Calculated properties

| formula | symmetry | system | experimental value | theory | ΔE$_f$ [eV atom⁻¹] |
|---|---|---|---|---|---|
| CoPdPt | C2/m | - | - | DFT (r2SCAN) | -0.07 |
| Si$_3$Ge$_7$ | I-4m2 | - | - | DFT (r2SCAN) | 0.01 |
| Mo$_2$O$_5$ | C2/m | - | - | r2SCAN+U | -1.91 |
| La2Y3Pt2 | C2/m | - | - | DFT (r2SCAN) | -0.81 |
| Ba$_2$CuWO$_6$ | I4/mmm | - | - | r2SCAN+U | -2.50 |
| BaZrN$_2$ | Pna2$_1$ | - | - | DFT (r2SCAN) | -1.48 |
| La$_{12}$Co$_5$In | Immm | NM calculation | - | DFT (r2SCAN) | -0.09 |
| YV$_5$Co$_3$ | P-3m1 | - | - | DFT (r2SCAN) | 0.02 |
| Mg$_2$Co$_3$Ge | R-3m | - | - | DFT (r2SCAN) | -0.12 |
| NaAlZr$_2$N$_4$ | Cmcm | - | - | r2SCAN+rVV10 | -1.53 |
| rock salt TaC | - | - | formation enthalpy -34.2 kcal/mol (NaCl type, 298 K) | PET-OMATPES (a learned potential that was trained on r2SCAN), at its own relaxed structure and not DFT's | -0.68 |
| Fe$_6$IrSi | R-3m | - | - | hybrid DFT (HSE06) | -0.22 |
| Ag$_4$CuPd$_3$O$_8$ | C2/m | - | - | r2SCAN+U | -0.45 |
| As10Te3 | R-3m | - | - | r2SCAN+rVV10 | 0.04 |
| Zr$_4$TaN$_4$ | I4/m | - | - | PET-OMAD-S (machine-learned potential) | -1.72 |
| Sr$_5$V$_3$O$_{13}$ | P6$_3$/m | - | - | DFT (r2SCAN) | -3.03 |